Simulation summary

Formula & Space group & Theory & Magnetic moment per formula unit [μB] \\
\hline
CoNi & No. 221 & hybrid DFT (HSE06) & 2.79 \\
BaGa2GeSe6 & P1 & hybrid DFT (HSE06) & 0.00 \\